First-principles data

With MACE-MPA-0 (machine-learned potential), we obtain for tetragonal Ba<sub>3</sub>HfSnO<sub>7</sub> (space group I4mm, #107) a formation energy per atom of -2.90 eV per atom.